Computed values

Calculations on monoclinic La2O4 [C2/m] with DFT (r2SCAN) yield a vibrational entropy S_vib at T = 50 K of 9.0 J/(mol K), a vibrational entropy S_vib at T = 100 K of 36.0 J/(mol K), a vibrational entropy S_vib at T = 200 K of 94.8 J/(mol K), a vibrational entropy S_vib at T = 298 K of 141.6 J/(mol K), a vibrational entropy S_vib at T = 600 K of 235.8 J/(mol K) and a vibrational entropy S_vib at T = 1000 K of 309.6 J/(mol K).

With DFT (r2SCAN), we obtain for monoclinic Zn2Ir4Sr3 [C2/m] an E_hull of 58 meV/atom, a cohesive energy of 4.41 eV atom⁻¹, a density of states at the Fermi level of 0.64 per eV per atom, a γ_bare of 13.59 mJ/(mol K²), a density ρ of 9.44 g/cm^3 and a formation enthalpy with spin-orbit coupling of -0.311 eV atom⁻¹.

Calculations on cubic RuZrK2O6 [Fm-3m] with PBEsol+DMFT yield a Sommerfeld coefficient of 30.67 mJ/(mol K²).

Calculations on orthorhombic BeNaN [Cmce] with r2SCAN, harmonic, at constant volume yield a lattice specific heat at 298 K in the harmonic approximation (r2SCAN) of 50.1 J/(mol K).

Calculations on tetragonal In3NbZr4 [I4/mcm] with DFT (r2SCAN) yield an E_hull of 27 meV/atom, a cohesive energy of 4.87 eV atom⁻¹, a density of states at the Fermi level of 0.57 per eV per atom, a γ_bare of 10.80 mJ/(mol K²) and a density ρ of 7.56 g/cm^3.

Calculations on scheelite zirconium germanate (ZrGeO4) with DFT (r2SCAN) yield a vibrational entropy S_vib at T = 50 K of 3.0 J/(mol K), a vibrational entropy S_vib at T = 100 K of 17.4 J/(mol K), a vibrational entropy S_vib at T = 200 K of 57.6 J/(mol K), a vibrational entropy S_vib at T = 298 K of 94.8 J/(mol K), a vibrational entropy S_vib at T = 600 K of 181.2 J/(mol K) and a vibrational entropy S_vib at T = 1000 K of 252.6 J/(mol K).

With DFT (r2SCAN), we obtain for hexagonal Nb2BSb [P63/mmc] an E_hull of 75 meV/atom, a cohesive energy of 5.93 eV atom⁻¹, a density of states at the Fermi level of 0.32 per eV per atom, a γ_bare of 3.00 mJ/(mol K²), a density ρ of 8.01 g/cm^3 and a formation enthalpy with spin-orbit coupling of -0.529 eV atom⁻¹.

Calculations on tetragonal Pd6BaAs2 [P4/mmm] with DFT (r2SCAN) yield an E_hull of 76 meV/atom, a cohesive energy of 4.11 eV atom⁻¹, a density of states at the Fermi level of 0.65 per eV per atom, a γ_bare of 13.77 mJ/(mol K²) and a density ρ of 8.96 g/cm^3.

Calculations on rhombohedral CdBiO3 [R3] with DFT (r2SCAN) yield a vibrational entropy S_vib at T = 50 K of 15.0 J/(mol K), a vibrational entropy S_vib at T = 100 K of 43.0 J/(mol K), a vibrational entropy S_vib at T = 200 K of 94.5 J/(mol K), a vibrational entropy S_vib at T = 298 K of 134.0 J/(mol K), a vibrational entropy S_vib at T = 600 K of 213.5 J/(mol K) and a vibrational entropy S_vib at T = 1000 K of 275.5 J/(mol K).

With DFT (r2SCAN), we obtain for AuIn3O6 [P-1] a C_V at 50 K of 35 J/(mol K), a C_V at 100 K of 87 J/(mol K), a C_V at 200 K of 160 J/(mol K), a C_V at 298 K of 197 J/(mol K), a C_V at 600 K of 234 J/(mol K) and a C_V at 1000 K of 243 J/(mol K).

With DFT (r2SCAN), we obtain for monoclinic Ga2InBiS6 [C2/c] a vibrational entropy S_vib at T = 50 K of 47 J/(mol K), a vibrational entropy S_vib at T = 100 K of 121 J/(mol K), a vibrational entropy S_vib at T = 200 K of 244 J/(mol K), a vibrational entropy S_vib at T = 298 K of 331 J/(mol K), a vibrational entropy S_vib at T = 600 K of 497 J/(mol K) and a vibrational entropy S_vib at T = 1000 K of 623 J/(mol K).

Calculations on tetragonal Ca2MgNBi [P4/mmm] with DFT (PBEsol) yield a S at 298.15 K of 151.25 J/(mol K).

With DFT (r2SCAN), we obtain for monoclinic In2Bi5O12 [C2/m] an E_hull of 85 meV/atom, a cohesive energy of 3.92 eV atom⁻¹, a density of states at the Fermi level of 0.22 per eV per atom, a γ_bare of 9.7 mJ/(mol K²), a density ρ of 8.86 g/cm^3 and a formation enthalpy with spin-orbit coupling of -1.145 eV atom⁻¹.

Calculations on L12 PdCu3 [Pm-3m] with DFT (r2SCAN) yield a C_V at 50 K of 26.4 J/(mol K), a C_V at 100 K of 64.4 J/(mol K), a C_V at 200 K of 88.4 J/(mol K), a C_V at 298 K of 94.4 J/(mol K), a C_V at 600 K of 98.4 J/(mol K) and a C_V at 1000 K of 99.2 J/(mol K).

With DFT (r2SCAN), we obtain for tetragonal Pt3MgBa2Ge4 [P-4m2] an E_hull of 86 meV/atom, a cohesive energy of 4.57 eV atom⁻¹, a density of states at the Fermi level of 0.48 per eV per atom, a γ_bare of 11.4 mJ/(mol K²), a density ρ of 9.07 g/cm^3 and a formation enthalpy with spin-orbit coupling of -0.726 eV atom⁻¹.

Calculations on tetragonal FeYSi [P4/nmm] with PBEsol+DMFT yield a Sommerfeld coefficient of 7.095 mJ/(mol K²).

With DFT (r2SCAN), we obtain for tetragonal Ga4Rh5Sc [P4/mmm] an E_hull of 63 meV/atom, a cohesive energy of 5.06 eV atom⁻¹, a density of states at the Fermi level of 0.36 per eV per atom, a γ_bare of 8.6 mJ/(mol K²) and a density ρ of 9.88 g/cm^3.

Calculations on Ca2GeBr6 [P-31m] with r2SCAN+rVV10 yield a vibrational entropy S_vib at T = 50 K of 71.1 J/(mol K), a vibrational entropy S_vib at T = 100 K of 171.0 J/(mol K), a vibrational entropy S_vib at T = 200 K of 306.0 J/(mol K), a vibrational entropy S_vib at T = 298 K of 391.5 J/(mol K), a vibrational entropy S_vib at T = 600 K of 545.4 J/(mol K) and a vibrational entropy S_vib at T = 1000 K of 659.7 J/(mol K).

Calculations on monoclinic Sn2Ni3Sr [C2/m] with DFT (r2SCAN) yield an E_hull of 71 meV/atom, a cohesive energy of 4.00 eV atom⁻¹, a density of states at the Fermi level of 0.61 per eV per atom, a γ_bare of 8.58 mJ/(mol K²), a density ρ of 6.99 g/cm^3 and a formation enthalpy with spin-orbit coupling of -0.284 eV atom⁻¹.

Calculations on hexagonal InRhNb [P63/mmc] with DFT (r2SCAN) yield an E_hull of 24 meV/atom, a cohesive energy of 5.14 eV atom⁻¹, a density of states at the Fermi level of 0.41 per eV per atom, a γ_bare of 2.88 mJ/(mol K²) and a density ρ of 10.11 g/cm^3.

Calculations on the (100) surface of Ru3Al2B2 [Cmmm] (7.6 Å film) with PBEsol+DMFT yield a Sommerfeld coefficient of 11.067 mJ/(mol K²).

Calculations on tetragonal Cr2La2CSi2 [I4/mmm] with PBEsol+DMFT yield a Sommerfeld coefficient of 17.493 mJ/(mol K²).

Calculations on the (100) surface of MgPtPd4 [Cmmm] (3.9 Å film) with PBEsol+DMFT yield a Sommerfeld coefficient of 10.998 mJ/(mol K²).

With PBEsol+DMFT, we obtain for orthorhombic NiTiB4 [Cmmm] a Sommerfeld coefficient of 3.546 mJ/(mol K²).

With DFT (r2SCAN), we obtain for tetragonal Ir5Nb4Zr [P4/mmm] an E_hull of 56 meV/atom, a cohesive energy of 7.31 eV atom⁻¹, a density of states at the Fermi level of 0.81 per eV per atom, a γ_bare of 19.0 mJ/(mol K²), a density ρ of 14.62 g/cm^3 and a formation enthalpy with spin-orbit coupling of -0.607 eV atom⁻¹.

Calculations on cubic AlIrMnV [F-43m] with DFT (r2SCAN) yield an E_hull of 51 meV/atom, a cohesive energy of 5.23 eV atom⁻¹, a density of states at the Fermi level of 0.11 per eV per atom, a γ_bare of 1.04 mJ/(mol K²), a density ρ of 10.63 g/cm^3 and a formation enthalpy with spin-orbit coupling of -0.578 eV atom⁻¹.

Calculations on rhombohedral As2Te2Se [R-3m] with r2SCAN+rVV10 yield a vibrational entropy S_vib at T = 50 K of 40.0 J/(mol K), a vibrational entropy S_vib at T = 100 K of 98.0 J/(mol K), a vibrational entropy S_vib at T = 200 K of 175.0 J/(mol K), a vibrational entropy S_vib at T = 298 K of 223.0 J/(mol K), a vibrational entropy S_vib at T = 600 K of 309.0 J/(mol K) and a vibrational entropy S_vib at T = 1000 K of 372.5 J/(mol K).

Calculations on cubic GaCo6La12 [Im-3] with DFT (r2SCAN) yield an E_hull of 75 meV/atom, a cohesive energy of 4.18 eV atom⁻¹, a density of states at the Fermi level of 0.81 per eV per atom, a γ_bare of 36.5 mJ/(mol K²) and a density ρ of 6.67 g/cm^3.

Calculations on bulk Ni3Sn4 with DFT (r2SCAN) yield a volume change relative to the constituent elements of -12.5 %, a heat of formation (ΔH_form) of -165.2 kJ/mol and a formation energy relative to competing phases of -7.7 kJ/mol.

Calculations on monoclinic Np2PaNa3S6 [C2/m] with DFT (r2SCAN) yield an E_hull of 22 meV/atom, a cohesive energy of 4.85 eV atom⁻¹, a density of states at the Fermi level of 0.41 per eV per atom, a γ_bare of 11.6 mJ/(mol K²), a density ρ of 5.64 g/cm^3 and a formation enthalpy with spin-orbit coupling of -1.813 eV atom⁻¹.

With PET-OMAD-S (machine-learned potential), we obtain for K3As [P63/mmc] a S at 298.15 K of 196.36 J/(mol K).

With DFT (r2SCAN), we obtain for NiAl14 [P42/mnm] an E_hull of 107 meV/atom, a cohesive energy of 3.67 eV atom⁻¹, a density of states at the Fermi level of 0.40 per eV per atom, a γ_bare of 14.0 mJ/(mol K²) and a density ρ of 3.10 g/cm^3.